{"formula": "SrNb2O4", "sg": "Pbcm", "case": "at 600 K", "xc": "DFT (r2SCAN)", "50% thermal conductivity accumulation frequency at 100 nm grain size [1/cm]": 172, "90% thermal conductivity accumulation frequency at 100 nm grain size [1/cm]": 306}